Computed values

CsKS (P4/nmm) | PET-OMAD-S (machine-learned potential) | volume of the unit cell 207.5 Å³ | number of atoms in the cell 6
In4AlP4Sb (Imm2) | HSE06 hybrid DFT | volume of the unit cell 523.3 Å³ | number of formula units Z 2
Mg3GeO (Pm-3m) | GGA-PBEsol | volume of the unit cell (5 atoms) 74.54 Å³ | volume per atom 14.91 Å³
CdIn3AsTe4 (P1) | r2SCAN+rVV10 | volume of the unit cell (9 atoms) 302.3 Å³ | volume per atom 33.59 Å³
Sc5SbBi4 (I4/m) | MACE-MPA-0 (machine-learned potential) | volume of the unit cell 538.7 Å³ | number of atoms in the cell 20
CrWN2 (P-6m2) | GGA-PBEsol | volume of the unit cell 36.42 Å³ | number of atoms in the cell 4 | volume per atom 9.106 Å³
CoPt4Cu7 (P2/m) | EAM (force field) | volume of the unit cell 146.3 Å³ | number of formula units Z 1 | volume per atom 12.19 Å³
zinc metasilicate (Imm2) | GGA-PBEsol | volume of the unit cell 175.4 Å³ | number of formula units Z 4